DFT results

* DyCuS2 (Pnma): DFT-r2SCAN unit cell volume (16 atoms) 329.8 Å³
* Mo2GeSe6 (C2/m): r2SCAN+rVV10 unit cell volume (Z = 2) 397.2 Å³, volume per atom 22.07 Å³
* InAl2GaO6 (R3): DFT (LDA) volume of the conventional unit cell (hexagonal axes) 284.1 Å³, number of atoms in the cell 30
* CuGa3AsPTe2 (I212121): PET-MAD-S 1.6+D3(BJ) (machine-learned potential) unit cell volume 764.8 Å³, number of atoms in the cell 32
* Ir2CoAl (Fm-3m): DFT-r2SCAN unit cell volume (Z = 4) 210.9 Å³
* Cr2Co (Fd-3m): PET-OMat-S (machine-learned potential) cell volume V (24 atoms) 276.5 Å³
* Lu3NbO7 (Pnma): SOGGA11 cell volume V (44 atoms) 577.2 Å³
* GeSiO4 (C2221): MACE-MPA-0 (machine-learned potential) unit cell volume 376.2 Å³, number of formula units Z 4
* ZrNi2Ge2 (I4/mmm): DFT-PBE unit-cell volume (Z = 2) 150.2 Å³
* ZnGePAs (P3m1): DFT-PBEsol cell volume (Z = 1) 84.80 Å³
* Hf2CoPt3Si4 (C222): DFT-PBE unit cell volume (Z = 2) 308.5 Å³
* γ-Ba4Ta2O9 (P63/m): DFT-r2SCAN unit cell volume (Z = 2) 531.8 Å³, volume per atom 17.73 Å³
* Ti2Fe3Co8Si3 (P4/mmm): DFT-r2SCAN unit cell volume 183.7 Å³, number of atoms in the cell 16, volume per atom 11.48 Å³
* Y2Se2Te (Immm): DFT (LDA) cell volume V (Z = 2) 296.3 Å³, volume per atom 29.63 Å³
* Ni2SiGe (Pmc21): MACE-MPA-0 (machine-learned potential) unit cell volume 102.9 Å³, number of formula units Z 2
* HfFe2Pd8 (C2/m): DFT-r2SCAN conventional cell volume 328.9 Å³, number of formula units Z 2
* Na2PdS2 (Cmc21): DFT-r2SCAN unit-cell volume 398.6 Å³, number of atoms in the cell 20
* SrIr2Ga5 (Immm): DFT-r2SCAN cell volume V 301.0 Å³, number of formula units Z 2
* Eu2Sc2Ge2O (I4/mmm): DFT-r2SCAN unit-cell volume (14 atoms) 300.7 Å³
* PtTi2Se2Te4 (P-6m2): r2SCAN+rVV10 cell volume (9 atoms) 240.1 Å³
* SiGe (P63/mmc): DFT-r2SCAN cell volume V 71.32 Å³, number of formula units Z 2
* C5H3N3OS (C2/c): r2SCAN+rVV10 unit cell volume (104 atoms) 1219 Å³
* CaRh2Si2 (I4/mmm): rVV10 cell volume V 171.0 Å³, number of formula units Z 2, volume per atom 17.10 Å³
* Mg2AuIn (Fm-3m): MACE-MPA-0 (machine-learned potential) volume of the conventional unit cell 321.7 Å³, number of atoms in the cell 16, volume per atom 20.10 Å³